Simulation summary

According to SCAN+rVV10, Pd3InSn2 (space group P4mm) (remark: doubtful: it includes the strain energy of another functional's geometry) has a formation energy of -0.40 eV/atom.

At the DFT-LDA level, AgAuIn2Se4 (space group I-4) (remark: doubtful: it includes the strain energy of another functional's geometry) shows a formation energy of -0.28 eV/atom.

According to DFT (r2SCAN), Pt4Si (space group P4/nmm) has a formation energy of -0.48 eV/atom.

According to hybrid DFT (HSE06), La6In2N (space group Fm-3m) (remark: doubtful: it includes the strain energy of another functional's geometry) has a formation energy of -0.65 eV/atom.

According to HSEsol, thortveitite-type In2Ge2O7 (space group C2/m) has a formation energy of -1.77 eV/atom.

According to DFT (r2SCAN), BaPdO3 (space group C2/m) has a formation energy of -1.64 eV/atom.

At the DFT (r2SCAN) level, Y3RhPt2Sn3 (space group P-62m) shows a formation energy of -1.14 eV/atom.

At the BEEF-vdW level, YLiSTe (space group R-3m) shows a formation energy of -1.60 eV/atom.

At the DFT (r2SCAN) level, ZnSb2O6 (space group P-31m) shows a formation energy of -1.52 eV/atom.

At the DFT (r2SCAN) level, Fe4Pt3Pd (space group C2/m) shows a formation energy of -0.29 eV/atom.

According to optPBE-vdW, Ti2NbGe2Si4 (space group C222) has a formation energy of -0.39 eV/atom.

At the DFT (r2SCAN) level, CaAcZnGa (space group F-43m) shows a formation energy of -0.42 eV/atom.

According to r2SCAN+rVV10, BaMgS2 (space group Pmmn) has a formation energy of -2.06 eV/atom.

At the r2SCAN+SOC level, TiRh4Zn2Ge (space group P4/mmm) (remark: doubtful: it includes the strain energy of another functional's geometry) shows a formation energy of -0.71 eV/atom.

According to r2SCANh, chalcopyrite LiGaTe2 (space group I-42d) has a formation energy of -0.78 eV/atom.

At the r2SCAN+U level, A-site-ordered perovskite EuCu3Mn4O12 shows a formation energy of -1.78 eV/atom.

At the DFT (r2SCAN) level, La2Zn3Ga4Al (space group P-4m2) shows a formation energy of -0.58 eV/atom.

At the DFT (r2SCAN) level, ZnV2S4 (space group Ima2) shows a formation energy of -1.14 eV/atom.

According to r2SCAN+D3(BJ)-ATM, Ga4B2N4AsP (space group Cm) has a formation energy of -0.46 eV/atom.

According to DFT (r2SCAN), Y2Rh5P2 (space group P4/mmm) has a formation energy of -1.07 eV/atom.

At the optB88-vdW level, YRhPt (space group Imma) shows a formation energy of -0.98 eV/atom.

At the r2SCAN+rVV10 level, RbSbTe2 (space group R-3m) shows a formation energy of -0.61 eV/atom.

According to MS0, Ba2Bi2O2TeS2 (space group C2/m) (remark: doubtful: it includes the strain energy of another functional's geometry) has a formation energy of -1.55 eV/atom.

According to optB88-vdW, rock-salt DyAs has a formation energy of -1.62 eV/atom. As measured, DyAs (Fm-3m) has a formation enthalpy of -78.1 kcal/mol, or -1.69 eV/atom (NaCl structure).